At the SevenNet-l3i5 (machine-learned potential) level, MgLa3O (Pm-3m) shows a shear modulus (Hill average) of 19.13 GPa, a Young's modulus (Hill average) of 51.52 GPa, an elastic constant C11 of 85.15 GPa, an elastic constant C12 of 41.37 GPa, an elastic constant C44 of 17.48 GPa and a Poisson's ratio (Hill average) of 0.347.